{"formula": "TaNbCo3Ni", "sg": "R3m", "xc": "SevenNet-l3i5 (machine-learned potential)", "volume of the conventional unit cell (hexagonal axes, Z = 3) [Å³]": 229.8}
{"formula": "ZnPtSi", "sg": "P4/nmm, no. 129", "xc": "optB86b-vdW", "unit cell volume (6 atoms) [Å³]": 100.3}